Calculated properties

GaAlNAs (space group Pmm2, no. 25) by DFT (PBEsol) -> conventional cell volume 64.02 Å³, number of atoms in the cell 4
C10H6Br2N2O4 (space group P-1, no. 2) by r²SCAN+D4 -> volume of the conventional unit cell 293.7 Å³, number of formula units Z 1, volume per atom 12.24 Å³
zinc tantalum niobium fluoride Zn3TaNb2F18 (space group Immm, no. 71) by DFT (PBEsol) -> conventional cell volume (48 atoms) 763.5 Å³
EuGeBr (space group P-3m1, no. 164) by r²SCAN+rVV10 -> conventional cell volume 170.9 Å³, number of atoms in the cell 6
scheelite-type SrMoO4 (space group I41/a) by rVV10 -> unit cell volume 356.2 Å³, number of atoms in the cell 24
beta-SrCN2 (space group R-3m) by r2SCAN meta-GGA -> volume of the conventional unit cell (hexagonal axes) 207.0 Å³, number of formula units Z 3
SrZnSn5 intermetallic (space group P1, no. 1) by r2SCAN meta-GGA -> unit cell volume (Z = 1) 225.1 Å³
ordered RuGe0.5Si0.5 (space group Fm-3m, no. 225) by SevenNet-0 (machine-learned potential) -> unit cell volume 215.4 Å³, number of atoms in the cell 16
gallium sulfide GaS (space group Pnnm, no. 58) by PET-MAD-S 1.6 (machine-learned potential) -> cell volume V (Z = 4) 180.7 Å³, volume per atom 22.59 Å³
praseodymium hydride PrH3 (space group Pnnm, no. 58) by r2SCAN meta-GGA -> unit cell volume 419.6 Å³, number of atoms in the cell 40
3C-SiC (space group F-43m, no. 216) by r2SCAN meta-GGA -> unit cell volume (8 atoms) 83.19 Å³
ordered ZnSnSb1.5P0.5 (space group P1, no. 1) by DFT (PBEsol) -> cell volume 228.9 Å³, number of atoms in the cell 8, volume per atom 28.62 Å³
Ti3Pt2PdZn2Al (space group Amm2, no. 38) by DFT (PBEsol) -> conventional cell volume 265.1 Å³, number of atoms in the cell 18
wurtzite CdSe by WC -> volume of the unit cell (Z = 2) 113.6 Å³
Sr3Au2Sn intermetallic (space group P4/mmm, no. 123) by PET-OMat-S (machine-learned potential) -> volume of the unit cell 179.8 Å³, number of formula units Z 1
Ti2Co4TlIn intermetallic (space group R-3m, no. 166) by r2SCAN meta-GGA -> volume of the conventional unit cell (hexagonal axes, 24 atoms) 342.2 Å³, volume per atom 14.26 Å³
cesium lithium tantalum oxide Cs2LiTaO4 (space group Pca21, no. 29) by PBE0 -> volume of the conventional unit cell (64 atoms) 1265 Å³, volume per atom 19.76 Å³
TaAsO5 (space group P4/n, no. 85) by r2SCAN meta-GGA -> unit cell volume 173.4 Å³, number of formula units Z 2
MnFe2Co3 (space group P4/mmm) by HSE06 hybrid DFT -> unit cell volume 71.72 Å³, number of formula units Z 1
MnPd2Cu intermetallic (space group Fm-3m, no. 225) by DFT (PBEsol) -> cell volume 217.6 Å³, number of atoms in the cell 16, volume per atom 13.60 Å³
barium iron titanium oxide BaFe2TiO6 (space group R-3m, no. 166) by r²SCAN+U -> unit cell volume (hexagonal axes) 398.4 Å³, number of atoms in the cell 30
AgZnAlTe3 (space group Cm) by r²SCAN+rVV10 -> volume of the unit cell 354.8 Å³, number of atoms in the cell 12
molybdenum tungsten selenide MoWSe4 (space group P-3m1, no. 164) by MACE-MPA-0+D3(BJ) (machine-learned potential) -> cell volume 245.8 Å³, number of formula units Z 2
rubidium silver sulfide RbAg3S2 (space group P-3m1, no. 164) by r²SCAN+rVV10 -> unit-cell volume 161.1 Å³, number of atoms in the cell 6
CaIrSn (space group P-62m) by r2SCAN meta-GGA -> unit cell volume 192.5 Å³, number of formula units Z 3
barium gold germanide BaAu3Ge (space group P4/nmm, no. 129) by r2SCAN meta-GGA -> volume of the unit cell 235.0 Å³, number of atoms in the cell 10
lithium iron fluoride LiFeF6 (space group P42nm, no. 102) by r²SCAN+U -> conventional cell volume 183.7 Å³, number of formula units Z 2
Hf4Ta4Te3Se (space group I4mm, no. 107) by rVV10 -> unit cell volume 556.5 Å³, number of formula units Z 2
InGaNSb (space group R3m, no. 160) by DFT (PBE) -> cell volume (hexagonal axes) 270.0 Å³, number of formula units Z 3
WMo2Se2S4 (space group P3m1) by HSE06+D3 -> cell volume V (Z = 1) 161.4 Å³
potassium actinium rhenium nitride K2AcReN4 (space group I-4, no. 82) by r2SCAN meta-GGA -> volume of the unit cell (Z = 2) 333.3 Å³
tantalum tungsten carbide Ta3WC4 (space group Pm-3m, no. 221) by r2SCAN meta-GGA -> unit cell volume 87.28 Å³, number of atoms in the cell 8